{"formula": "GaIn₂", "sg": "I4/mmm", "xc": "PBEsol", "unit cell volume (Z = 2) [Å³]": 136.5}
{"formula": "Ba₂LaO₆Rh", "sg": "C2/m", "xc": "r2SCAN", "volume of the conventional unit cell [Å³]": 312.0, "number of atoms in the cell": 20, "volume per atom [Å³]": 15.60}
{"formula": "ScPdCuSn", "sg": "F-43m", "xc": "PET-MAD-S 1.6 (machine-learned potential)", "cell volume V (Z = 4) [Å³]": 269.1, "volume per atom [Å³]": 16.82}
{"formula": "AgF₂MoO₄P", "sg": "P2₁2₁2₁", "xc": "r2SCAN+rVV10", "unit cell volume [Å³]": 452.5, "number of atoms in the cell": 36}
{"formula": "Cd2Mg7ZnTe10", "sg": "Pm", "xc": "PBEsol", "volume of the unit cell (20 atoms) [Å³]": 660.0}
{"formula": "Hf₂S₂Se₄Sn", "sg": "P3m1", "xc": "HSE06+D3", "unit cell volume (Z = 1) [Å³]": 224.1}
{"formula": "Mg₄NbOS₄", "sg": "Cm", "xc": "MACE-MPA-0 (machine-learned potential)", "conventional cell volume [Å³]": 326.1, "number of atoms in the cell": 20, "volume per atom [Å³]": 16.30}
{"formula": "Ni₅Ti₆V", "sg": "P2/m", "xc": "r2SCAN", "cell volume V (Z = 1) [Å³]": 164.6}
{"formula": "Fe2S3N", "sg": "Cc", "xc": "PBEsol", "conventional cell volume [Å³]": 273.6, "number of formula units Z": 4}
{"formula": "F₆PbW", "sg": "R-3", "xc": "SevenNet-0 (machine-learned potential)", "cell volume (hexagonal axes, Z = 3) [Å³]": 452.3, "volume per atom [Å³]": 18.85}
{"formula": "Sc₅Si₃", "sg": "P6₃/mcm", "xc": "r2SCAN+rVV10", "cell volume V (16 atoms) [Å³]": 312.0}
{"formula": "NiPt", "sg": "C2/m", "xc": "PBE", "unit cell volume [Å³]": 107.6, "number of formula units Z": 4}
{"formula": "Ba₂F₂GeTe₂", "sg": "P-4m2", "xc": "SCAN+rVV10", "volume of the unit cell [Å³]": 200.7, "number of atoms in the cell": 7}
{"formula": "Hg₃PbTe₄", "sg": "Pm", "xc": "r2SCAN", "cell volume [Å³]": 308.8, "number of formula units Z": 1}
{"formula": "Sr2Pd3AgBi4", "sg": "P-4m2", "xc": "PBEsol", "unit cell volume [Å³]": 254.5, "number of atoms in the cell": 10, "volume per atom [Å³]": 25.45}
{"formula": "CdCu2S2", "sg": "I4/mmm", "xc": "PET-OMat-S (machine-learned potential)", "unit-cell volume [Å³]": 170.8, "number of atoms in the cell": 10, "volume per atom [Å³]": 17.08}